DFT results

| Formula | Symmetry | Functional | CIE 1976 lightness | CIELAB red-green coordinate a* | CIELAB b* | Chroma in the CIE L*a*b* colour space |
|---|---|---|---|---|---|---|
| LaPt2Al3 | C2/m | r2SCAN meta-GGA | 77 | 5 | 8 | 10 |
| Ba2InSnO6 | Fm-3m | r2SCAN meta-GGA | 28 | -1 | -11 | 11 |